formula; space group; theory; magnon bandwidth [meV]
Ti2PdPt; Cmmm; DFT (r2SCAN); 601